Calculated properties

Crystal & Symmetry & Method & Result \\
\hline
AsCaIMg & Pmm2 & SevenNet-0 (machine-learned potential) & volume of the unit cell (4 atoms) 145.6 Å³ \\
AsMg$_3$P$_7$Sr$_2$ & Cm & DFT (r2SCAN) & volume of the unit cell (26 atoms) 559.4 Å³; volume per atom 21.51 Å³ \\